largely disordered LuV on top of ZrO2, with 4.5 O/nm² at the interface
functional: r2SCAN with HSE06 band edges
remark: a learned potential made the glass; doubtful
Schottky barrier Φ_p: 4.481 eV

crystalline MoRe on top of HfO2, with 2 O/nm² at the interface
functional: r2SCAN with HSE06 band edges
remark: a learned potential made the glass; doubtful
Schottky barrier Φ_p: 3.587 eV

Ni3Au on top of Al2O3
functional: r2SCAN with HSE06 band edges
remark: a learned potential made the glass; doubtful
Schottky barrier Φ_p: 3.839 eV

crystalline Ru3Ta on top of HfSiO4, with 2 O/nm² at the interface
functional: r2SCAN with HSE06 band edges
remark: a learned potential made the glass; doubtful
Schottky barrier Φ_p: 4.141 eV

TaAs(103)/Bi2In4S9(100) Schottky contact
functional: r2SCAN+rVV10 with HSE06 band edges
remark: this method failed a lab check: a barrier's change between two metals on one substrate
Schottky barrier Φ_p: 2.07 eV

crystalline WZrC2 on top of Al2O3
functional: r2SCAN with HSE06 band edges
remark: a learned potential made the glass; doubtful
Schottky barrier Φ_p: 4.312 eV

Si0.7Al0.3O1.59N0.18/GaN heterojunction
functional: r2SCAN with hybrid band edges
remark: a learned potential made the glass
valence band discontinuity (barrier for holes): 1.002 eV

Bi3In on top of HfO2
functional: r2SCAN with HSE06 band edges
remark: a learned potential made the glass; doubtful
Schottky barrier Φ_p: 3.771 eV

crystalline Nb3Ag on top of HfO2, with 4.5 O/nm² at the interface
functional: r2SCAN with HSE06 band edges
remark: a learned potential made the glass; doubtful
Schottky barrier Φ_p: 3.945 eV

Al0.7Y0.3O1.5/GaN heterojunction
functional: r2SCAN with hybrid band edges
remark: a learned potential made the glass
valence band discontinuity (barrier for holes): 1.381 eV

crystalline Pd on top of HfO2, with 2 O/nm² at the interface
functional: r2SCAN with HSE06 band edges
remark: a learned potential made the glass; doubtful
Schottky barrier Φ_p: 2.267 eV

Al3Si on top of Al2O3
functional: r2SCAN with HSE06 band edges
remark: a learned potential made the glass; doubtful
Schottky barrier Φ_p: 4.75 eV